DFT results

According to HSE, interstitial Br in amorphous ZrO2 (mean over sites) (remark: this method failed its lab check; a learned potential made the glass) has an effective correlation energy U (charge 0) of -1.21 eV.
At the HSE level, a manganese-on-germanium substitution (Mn_Ge) in a-Ge33.33O66.67 (at.%) (mean of the individual site values) (remark: this method failed its lab check; a learned potential made the glass) shows an effective correlation energy U (charge 0) of 1.25 eV and an effective correlation energy U (charge -1) of 1.90 eV.
According to HSE, a hydrogen-on-oxygen substitution (H_O) in a-Nb28.57O71.43 (at.%) (mean of the individual site values) (remark: this method failed its lab check; a learned potential made the glass; only 3 of 6 sites gave a value) has an effective correlation energy U (charge 0) of 0.11 eV.
At the HSE level, a vacant oxygen site (Va_O) in a-Te33.33O66.67 (at.%) (mean of the individual site values) (remark: this method failed its lab check; a learned potential made the glass) shows an effective correlation energy U (charge +1) of -0.90 eV, an effective correlation energy U (charge 0) of 1.39 eV and an effective correlation energy U (charge -1) of -0.92 eV.